{"formula": "CaLaRu₄Ge₄", "sg": "No. 123", "xc": "PBEsol+DMFT", "electronic heat capacity coefficient γ [mJ/(mol K²)]": 13.68}
{"formula": "CaNi₂P₂", "sg": "No. 129", "xc": "DFT (r2SCAN)", "energy above hull [meV/atom]": 53, "cohesive energy [eV/atom]": 4.51, "states at Fermi level [per eV per atom]": 0.59, "unenhanced Sommerfeld coefficient [mJ/(mol K²)]": 6.90, "density [g/cm³]": 5.09}
{"formula": "LaMgAuSn", "sg": "No. 216", "xc": "DFT (r2SCAN)", "energy above hull [meV/atom]": 140, "cohesive energy [eV/atom]": 3.73, "states at Fermi level [per eV per atom]": 0.16, "unenhanced Sommerfeld coefficient [mJ/(mol K²)]": 1.52, "density [g/cm³]": 7.94, "formation energy with spin-orbit coupling [eV/atom]": -0.644}
{"formula": "TiNi₁₁Be₈", "sg": "No. 123", "xc": "r2SCAN, harmonic, at constant volume", "harmonic heat capacity at 298 K by r2SCAN [J/(mol K)]": 398}
{"formula": "Ta5Rh", "sg": "P4/mmm", "xc": "PBEsol+DMFT", "electronic heat capacity coefficient γ [mJ/(mol K²)]": 12.492}
{"formula": "Hf₂ZrVN₄", "sg": "No. 25", "xc": "PBEsol+DMFT", "electronic heat capacity coefficient γ [mJ/(mol K²)]": 13.896}
{"formula": "ordered Mo₀.₅W₀.₅N", "sg": "No. 187", "case": "superlattice period 1 + 1", "xc": "PBEsol+DMFT", "electronic heat capacity coefficient γ [mJ/(mol K²)]": 2.820}
{"formula": "IrCo", "case": "(010)-oriented film, t_film ≈ 8 Å, surface ∥ parent {0001}_hex, Ni replacing the outermost Co", "xc": "PBEsol+DMFT", "electronic heat capacity coefficient γ [mJ/(mol K²)]": 12.204}